Cs2KYBr6 in Fm-3m, #225, +1.2% biaxial strain in the (001) plane | DFT-PBEsol | E_strained − E_unstrained: 1.108 meV/atom | mean in-plane stress σ_∥ (positive = tensile): 0.444 GPa
Zn3S2Te in P3m1, #156, -0.5% biaxial strain in the (0001) plane | Stillinger-Weber (force field) | E_strained − E_unstrained: 0.772 meV/atom | mean in-plane stress σ_∥ (positive = tensile): -1.090 GPa
Ti3AuIn2 in P4/mmm, #123, +3% biaxial strain in the (001) plane, other dimensions held | PET-OMat-S (machine-learned potential) | E_strained − E_unstrained: 20.75 meV/atom | mean in-plane stress σ_∥ (positive = tensile): 5.518 GPa
MgBeCd4Se2Te4 in C2, #5, -1% uniaxial strain along [010] | DFT (r2SCAN) | E_strained − E_unstrained: 0.259 meV/atom | uniaxial stress (+ tensile, − compressive): -0.272 GPa
Ga2TeSe in R3m, #160, +3% biaxial strain in the (0001) plane, other dimensions held | rev-vdW-DF2 | E_strained − E_unstrained: 12.55 meV/atom | mean in-plane stress σ_∥ (positive = tensile): 2.501 GPa
Mg3HgZn4Se8 in P3m1, #156, -3% biaxial strain in the (0001) plane | BEEF-vdW | E_strained − E_unstrained: 14.22 meV/atom | mean in-plane stress σ_∥ (positive = tensile): -2.961 GPa
VCo3 in P63/mmc, #194, +3% biaxial strain in the (0001) plane, other dimensions held | PET-OMat-S (machine-learned potential) | E_strained − E_unstrained: 28.35 meV/atom | mean in-plane stress σ_∥ (positive = tensile): 12.90 GPa
Fe3Ir2Ni5 in P3m1, -1.5% uniaxial strain along [0001] | PET-OMat-S (machine-learned potential) | E_strained − E_unstrained: 2.409 meV/atom | uniaxial stress (+ tensile, − compressive): -4.220 GPa
reidite-type HfSiO4, +1.2% biaxial strain in the (110) plane | DFT (r2SCAN) | E_strained − E_unstrained: 3.939 meV/atom | mean in-plane stress σ_∥ (positive = tensile): 5.334 GPa
BeO in P42/mnm, #136, +2.4% biaxial strain in the (100) plane, other dimensions held | DFT-PBEsol | E_strained − E_unstrained: 12.04 meV/atom | mean in-plane stress σ_∥ (positive = tensile): 11.20 GPa
Pb4CdS3Se2 in I4/mmm, #139, +1.2% uniaxial strain along [001] | PET-OMat-S (machine-learned potential) | E_strained − E_unstrained: 0.913 meV/atom | uniaxial stress (+ tensile, − compressive): 0.859 GPa
ZnPbF6 in R-3, +3% uniaxial strain along [1-100] | DFT (r2SCAN) | E_strained − E_unstrained: 1.092 meV/atom | uniaxial stress (+ tensile, − compressive): 0.817 GPa
hexagonal Al4SiC4, +1% uniaxial strain along [1-100] | DFT-PBEsol | E_strained − E_unstrained: 1.095 meV/atom | uniaxial stress (+ tensile, − compressive): 3.120 GPa
Mg2CdO3 in P-3m1, #164, -1.6% biaxial strain in the (10-10) plane | mBEEF | E_strained − E_unstrained: 6.026 meV/atom | mean in-plane stress σ_∥ (positive = tensile): -5.495 GPa
Ag2ZnSnTe4 in I-4, #82, +2.25% biaxial strain in the (001) plane | SOGGA | E_strained − E_unstrained: 4.161 meV/atom | mean in-plane stress σ_∥ (positive = tensile): 0.960 GPa
SrCuGe in P63/mmc, #194, +0.8% biaxial strain in the (11-20) plane | PET-MAD-S 1.6 (machine-learned potential) | E_strained − E_unstrained: 0.845 meV/atom | mean in-plane stress σ_∥ (positive = tensile): 0.711 GPa
NiRh3Co4 in P4mm, #99, -0.75% uniaxial strain along [110] | MACE-MPA-0 (machine-learned potential) | E_strained − E_unstrained: 0.418 meV/atom | uniaxial stress (+ tensile, − compressive): -1.451 GPa
Cu2ScAlSe4 in I-42m, +1.5% biaxial strain in the (001) plane, other dimensions held | vdW-DF3-opt1 | E_strained − E_unstrained: 4.023 meV/atom | mean in-plane stress σ_∥ (positive = tensile): 2.196 GPa
Sc2HfZr3Zn6 in I4mm, #107, -2% biaxial strain in the (001) plane | PET-OMat-S (machine-learned potential) | E_strained − E_unstrained: 2.562 meV/atom | mean in-plane stress σ_∥ (positive = tensile): -1.016 GPa
Ba2TiSnO6 in P4/mmm, +1.5% uniaxial strain along [001], other dimensions held | DFT-PBEsol | E_strained − E_unstrained: 2.407 meV/atom | uniaxial stress (+ tensile, − compressive): 4.187 GPa
ZnGeO3 in Amm2, #38, +2.4% uniaxial strain along [010], other dimensions held | r2SCAN+D3(BJ)-ATM | E_strained − E_unstrained: 6.464 meV/atom | uniaxial stress (+ tensile, − compressive): 6.064 GPa
Cu2TeBr6 in R-3, #148, +2.4% uniaxial strain along [1-100], other dimensions held | r2SCAN+D3(BJ) | E_strained − E_unstrained: 1.852 meV/atom | uniaxial stress (+ tensile, − compressive): 0.842 GPa
LaFBr2 in P63/mmc, #194, +1.5% uniaxial strain along [11-20] | BEEF-vdW | E_strained − E_unstrained: 1.077 meV/atom | uniaxial stress (+ tensile, − compressive): 0.840 GPa
CsRb5Au2Br4 in C2/m, -0.5% biaxial strain in the (001) plane | DFT (r2SCAN) | E_strained − E_unstrained: 0.101 meV/atom | mean in-plane stress σ_∥ (positive = tensile): -0.076 GPa